DFT results

| Formula | Space group | System | Theory | Specific surface energy [J/m2] |
|---|---|---|---|---|
| Y4TlS3 (10-12) | P6_3/mmc | - | r²SCAN | 0.92 |
| Al2WO6 | P-31m | (10-11) surface | r²SCAN | 1.55 |
| V3Ga2N | P4132 | (221) surface | r²SCAN | 1.92 |
| SnGe2Si (110) | I-42d | - | r2SCAN+rVV10 | 1.21 |